Calculated properties

crystal & symmetry & functional & result \\
\hline
La2Zn3Ga2 & C2/m & HSE12 & unit cell volume 307.7 Å³; number of formula units Z 2 \\
KEuHfCrO$_{6}$ & F$\bar{4}$3m & PET-OMat-S (machine-learned potential) & unit cell volume (Z = 4) 505.6 Å³; volume per atom 12.64 Å³ \\
VCoNiSi3 & R3m & MACE-MPA-0 (machine-learned potential) & volume of the conventional unit cell (hexagonal axes) 242.5 Å³; number of formula units Z 3; volume per atom 13.47 Å³ \\
TaVB2 & Cmcm & DFT-r2SCAN & unit cell volume (Z = 4) 161.9 Å³ \\
lanthanum gallate & Imma & SevenNet-l3i5 (machine-learned potential) & cell volume V (20 atoms) 243.4 Å³; volume per atom 12.17 Å³ \\
IrPt2S6 & C2/m & rVV10 & volume of the conventional unit cell 358.7 Å³; number of formula units Z 2 \\
LuSF & Pnma & DFT-PBE & unit cell volume (Z = 4) 227.9 Å³ \\
PtIrGeSi & Pm & DFT-PBE & unit cell volume 126.2 Å³; number of formula units Z 2 \\